Computed values

compound & symmetry & method & constant-volume heat capacity at 50 K [J/(mol K)] & constant-volume heat capacity at 100 K [J/(mol K)] & constant-volume heat capacity at 200 K [J/(mol K)] & constant-volume heat capacity at 298 K [J/(mol K)] & constant-volume heat capacity at 600 K [J/(mol K)] & constant-volume heat capacity at 1000 K [J/(mol K)] & experiment \\
\hline
(H3O)LiSO4 & Pna21 & DFT (r2SCAN) & 24 & 54 & 96 & 127 & 182 & 212 & - \\
orthorhombic MgCl$_2$·H$_2$O & Pnma, orthorhombic & r2SCAN+rVV10 & 23.4 & 57.6 & 93.0 & 107.4 & 122.4 & 130.8 & heat capacity = 27.55 cal/(mol K) for MgCl2(H2O)1 (298 K) \\